Computed values

| crystal | symmetry | functional | result |
|---|---|---|---|
| orthorhombic Cu3Ge | - | r2SCAN, quasi-harmonic to first order, at constant pressure, with the electrons' part, if any | constant-pressure heat capacity Cp at 300 K computed with the r2SCAN functional 100.4 J/(mol K) |
| Zn(H2PO4)2·2H2O | P2_1/c | r2SCAN+rVV10 | CV at 50 K 46 J/(mol K); CV at 100 K 107 J/(mol K); CV at 200 K 193 J/(mol K); CV at 298 K 256 J/(mol K); CV at 600 K 372 J/(mol K); CV at 1000 K 435 J/(mol K) |
| PdO2 | P63mc | r2SCAN+rVV10 | entropy of lattice vibrations at 50 K 2.7 J/(mol K); entropy of lattice vibrations at 100 K 9.3 J/(mol K); entropy of lattice vibrations at 200 K 26.7 J/(mol K); entropy of lattice vibrations at 298 K 44.4 J/(mol K); entropy of lattice vibrations at 600 K 87.3 J/(mol K); entropy of lattice vibrations at 1000 K 123.3 J/(mol K) |
| orthorhombic CaHfO3 | Pnma | r2SCAN, harmonic, at constant volume | r2SCAN harmonic phonon heat capacity at 298 K 99.5 J/(mol K) |